Calculations on the (11-20) surface of hcp Al [P63/mmc] (11.4 Å film) with PBEsol yield a density of states within about 0.2 eV of the Fermi level of 0.451 states/eV per atom.